Calculated properties

Calculations on BeGeO3 (Aem2) with r2SCAN yield a unit-cell volume of 228.8 Å³ and a number of formula units Z of 4.
With LDA, we obtain for Bi2O2Se (#139) a cell volume V (Z = 2) of 182.9 Å³.
With MACE-MPA-0+D3(BJ) (machine-learned potential), we obtain for NiAs-type MgTe a unit cell volume (Z = 2) of 101.5 Å³.
Calculations on MoSeTe (Pm) with r2SCAN+D3(BJ) yield a conventional cell volume of 279.5 Å³, a number of atoms in the cell of 12 and a volume per atom of 23.29 Å³.
With MACE-MPA-0+D3(BJ) (machine-learned potential), we obtain for MgO (P63mc) a cell volume of 94.92 Å³ and a number of formula units Z of 4.
Calculations on LaCoIn5 (P4/mmm) with HSE06 yield a unit cell volume (Z = 1) of 162.8 Å³ and a volume per atom of 23.26 Å³.
With mBEEF, we obtain for YCuAl5 (#123) a unit cell volume of 122.9 Å³, a number of atoms in the cell of 7 and a volume per atom of 17.55 Å³.
With r2SCAN+rVV10, we obtain for MgBr2 (#72) a cell volume V (Z = 4) of 379.3 Å³.